First-principles data

- C14H17N3O5 (P-1): r2SCAN+rVV10 electron effective mass along the a axis 6.7 m_e
- NbCrLi4Te2O12 (P1): DFT-r2SCAN me* (18° from [100]) 0.73 m_e, electron effective mass at 17° from the b axis 0.79 m_e, electron effective mass me* at 11° from the (001) normal 2.0 m_e
- C4H9N4Sb (P-1): r2SCAN+rVV10 me* (10° from [100]) 0.83 m_e, electron effective mass at 3° from the b axis 1.4 m_e, electron effective mass me* at 2° from the (001) normal 5.0 m_e
- lead nickelate (R3c): r2SCAN+U in-plane (ab) electron effective mass 0.27 m_e, c-axis electron effective mass 0.28 m_e
- NiEu2RaO5 (Immm): r2SCAN+U me*[010] 13 m_e, electron effective mass along the a axis 14 m_e, c-axis electron effective mass 15 m_e
- barium cerium niobate (C2/m): r2SCAN+U me*[010] 0.59 m_e, effective mass of electrons at an angle of 4° to the crystallographic c axis 0.65 m_e, mn* at 4° to the bc-plane normal 5.9 m_e
- TlNpSbO6 (Imma): DFT-r2SCAN me*[010] 1.0 m_e, electron effective mass along the a axis 1.0 m_e, c-axis electron effective mass 1.1 m_e
- NH4Au(SCN)2 (C2/c): r2SCAN+rVV10 c-axis electron effective mass 0.41 m_e, me*[010] 3.4 m_e, me* (⊥ bc) 17 m_e
- VTiSe3 (R-3): DFT-r2SCAN in-plane (ab) electron effective mass 2.6 m_e, c-axis electron effective mass 2.0 m_e
- FeBa2SbS5 (Pnma): r2SCAN+rVV10 c-axis electron effective mass 14 m_e
- RbCsSbF5 (Cmcm): DFT-r2SCAN c-axis electron effective mass 1.0 m_e, electron effective mass along the a axis 1.1 m_e, me*[010] 2.4 m_e
- PdGeF6 (P-31c): DFT-r2SCAN in-plane (ab) electron effective mass 25 m_e
- MgRb2Br4 (P21/m): r2SCAN+rVV10 [10−1]-direction electron mass 0.36 m_e, electron effective mass perpendicular to that direction 0.38 m_e
- AgTl2LiSe2 (Ibam): r2SCAN+rVV10 electron effective mass along the a axis 0.15 m_e, me*[010] 0.22 m_e, c-axis electron effective mass 0.68 m_e
- B8P4Br6 (P-1): r2SCAN+rVV10 electron m* at 10° relative to [01−1] 1.3 m_e, electron m* at 4° relative to [011] 4.7 m_e, mn* at 4° to the bc-plane normal 31 m_e
- ReBa2LiN4 (P21/m): DFT-r2SCAN c-axis electron effective mass 0.44 m_e, me*[010] 0.65 m_e, me* (⊥ bc) 2.8 m_e
- LuCuW2O8 (P2/c): DFT-r2SCAN me*[010] 2.5 m_e, [10−1]-direction electron mass 2.6 m_e, mn* at 21° to the bc-plane normal 7.3 m_e
- LaBaLiSe3 (Cmcm): r2SCAN+rVV10 electron effective mass along the a axis 0.37 m_e, me*[010] 0.59 m_e, c-axis electron effective mass 0.81 m_e
- IrBrF2 (C2/m): r2SCAN+rVV10 electron m* at 4° relative to [101] 1.1 m_e, me*[010] 1.2 m_e, [10−1]-direction electron mass 2.2 m_e
- Ba2MgC6O6N6 (R-3): DFT-r2SCAN in-plane (ab) electron effective mass 1.9 m_e, c-axis electron effective mass 2.9 m_e
- Sc4Ba3O9 (R-3m): DFT-r2SCAN in-plane (ab) electron effective mass 2.7 m_e, c-axis electron effective mass 1.5 m_e
- GeVSe3 (P-1): r2SCAN+rVV10 electron effective mass me* at 17° from the (001) normal 2.4 m_e, me* (15° from [100]) 20 m_e, electron effective mass at 26° from the b axis 26 m_e
- InCa3P3 (Pnma): DFT-r2SCAN me*[010] 0.16 m_e, electron effective mass along the a axis 0.65 m_e, c-axis electron effective mass 1.9 m_e
- Bi2CaTe4 (R-3m): r2SCAN+rVV10 in-plane (ab) electron effective mass 0.17 m_e, c-axis electron effective mass 0.93 m_e
- Er3B5O12 (Pmna): DFT-r2SCAN me*[010] 1.4 m_e, electron effective mass along the a axis 1.5 m_e, c-axis electron effective mass 2.0 m_e
- SnCrF5 (Immm): r2SCAN+U electron effective mass along the a axis 0.59 m_e, me*[010] 6.2 m_e, c-axis electron effective mass 27 m_e